DFT results

compound & symmetry & theory & result \\
\hline
LiGaVO4 & C2 & DFT (r2SCAN) & volume of the unit cell (28 atoms) 283.9 Å³ \\
Na3Li4Ca4Bi5 & I-4, no. 82 & DFT (r2SCAN) & volume of the unit cell (Z = 2) 973.8 Å³ \\
HfCr2 & Fd-3m, no. 227 & SG4 & volume of the unit cell (24 atoms) 344.7 Å³ \\
Ag2FCl & R-3m & PET-MAD-S 1.6 (machine-learned potential) & volume of the unit cell (hexagonal axes, 12 atoms) 211.7 Å³ \\